First-principles data

Crystal; Symmetry; Functional; Lowest optical phonon at the zone centre (negative if imaginary) [cm⁻¹]; Mean electronic relative permittivity; Mean linear thermal expansion coefficient at 300 K [10⁻⁶/K]; Mean Grüneisen parameter at 300 K; Heat capacity at constant pressure at 300 K [J/(mol K)]; Entropy at 298.15 K [J/(mol K)]
Al1 O4 V1; Cmcm; LDA; 183.5; 4.176; 5.109; 0.659; 101.52; 83.16